Computed values

DFT-PBEsol gives calcium nickel silicide (CaNiSi2) in R-3m, No. 166 a cell volume (hexagonal axes) of 204.2 Å³, a number of atoms in the cell of 12 and a volume per atom of 17.02 Å³.
DFT-PBEsol gives yttrium bismuth telluride (Y2BiTe) in P4/mmm, No. 123 a cell volume (4 atoms) of 116.9 Å³.
r2SCAN+rVV10 gives strontium indate (SrIn2O4) in R-3m, No. 166 a cell volume (hexagonal axes) of 332.1 Å³ and a number of formula units Z of 3.
HSEsol+SOC gives BaAuAlGe2 in I4mm a cell volume (Z = 2) of 218.6 Å³.
MACE-MPA-0 (machine-learned potential) gives Sr4Al2TaNbO12 in I4/mmm, No. 139 a cell volume of 499.4 Å³ and a number of formula units Z of 2.
DFT-HSE06 predicts that Sc3In2Al2N7 in R-3m has a cell volume (hexagonal axes, Z = 3) of 451.5 Å³ and a volume per atom of 10.75 Å³.
r2SCAN+SOC gives TaPt6Al in P4/mmm a cell volume (8 atoms) of 121.5 Å³.
rev-vdW-DF2 predicts that cadmium selenide (CdSe) in P6_3/mmc, No. 194 has a cell volume of 111.3 Å³ and a number of atoms in the cell of 4.
DFT-r2SCAN gives manganese iridium phosphide (MnIrP) in Pnma, No. 62 a cell volume (12 atoms) of 164.9 Å³.
PET-OMat-S (machine-learned potential) gives Sr2Rh2Pt intermetallic in Immm, No. 71 a cell volume (Z = 2) of 230.7 Å³.
r2SCAN+rVV10 gives SnTaO4 in C2/c a cell volume (144 atoms) of 1819 Å³ and a volume per atom of 12.63 Å³.
DFT-PBEsol predicts that Cs2VCl4Br2 in I4/mmm, No. 139 has a cell volume (18 atoms) of 541.5 Å³.
DFT-r2SCAN gives Zr3Co2PdAl3 intermetallic in P-62m, No. 189 a cell volume of 148.2 Å³ and a number of atoms in the cell of 9.
MACE-MPA-0 (machine-learned potential) gives TaNiSi in F-43m a cell volume (12 atoms) of 178.9 Å³.
DFT-r2SCAN predicts that calcium yttrium selenide (CaY2Se4) in P2/m, No. 10 has a cell volume (Z = 1) of 198.9 Å³.
PET-OMat-S (machine-learned potential) predicts that HfZn2Si in P4/mmm has a cell volume (4 atoms) of 63.48 Å³.
DFT-r2SCAN predicts that lanthanum orthoantimonate (LaSbO4) in C2/c, No. 15 has a cell volume (24 atoms) of 335.2 Å³ and a volume per atom of 13.97 Å³.
PET-OMat-S (machine-learned potential) gives tin nickel telluride (SnNiTe2) in R-3m, No. 166 a cell volume (hexagonal axes, 12 atoms) of 291.8 Å³.
DFT-r2SCAN gives VWO4 in Pbcn a cell volume of 252.0 Å³ and a number of formula units Z of 4.
revPBE+D3(BJ) predicts that SnSSe in P3m1, No. 156 has a cell volume (9 atoms) of 211.1 Å³ and a volume per atom of 23.46 Å³.
DFT-r2SCAN gives Mn2GaC MAX phase in P63/mmc a cell volume (8 atoms) of 90.32 Å³ and a volume per atom of 11.29 Å³.
DFT-r2SCAN gives Zn2SiGePAs3 in P1 a cell volume (8 atoms) of 170.4 Å³.
DFT-PBEsol predicts that CaSiTeO6 in P312, No. 149 has a cell volume (Z = 1) of 106.6 Å³ and a volume per atom of 11.84 Å³.
DFT-PBEsol predicts that Sn6S2OTe3 in C2/m, No. 12 has a cell volume (24 atoms) of 608.7 Å³.
DFT-r2SCAN gives HfIrZn intermetallic in Pnma, No. 62 a cell volume (Z = 4) of 200.9 Å³.
PET-MAD-S 1.6 (machine-learned potential) gives Ga3AlN3P in P3m1, No. 156 a cell volume (8 atoms) of 105.2 Å³.
DFT (LDA) gives Hg3S2Se in C2, No. 5 a cell volume (12 atoms) of 252.0 Å³ and a volume per atom of 21.00 Å³.
PBE+U predicts that cobalt zirconium oxide (Co2ZrO4) in P4_1, No. 76 has a cell volume of 337.4 Å³ and a number of formula units Z of 4.
DFT-PBEsol predicts that Sn4C2TeSe in P-6m2, No. 187 has a cell volume (8 atoms) of 158.4 Å³.
DFT-PBEsol predicts that AuNiCo6In4 intermetallic in P3m1, No. 156 has a cell volume (Z = 1) of 170.9 Å³.
DFT-r2SCAN predicts that thorium iridium selenide (ThIrSe) in P4/nmm, No. 129 has a cell volume of 139.1 Å³ and a number of formula units Z of 2.
PET-OMat-S (machine-learned potential) predicts that GaAlNAs in P3m1, No. 156 has a cell volume of 66.11 Å³ and a number of atoms in the cell of 4.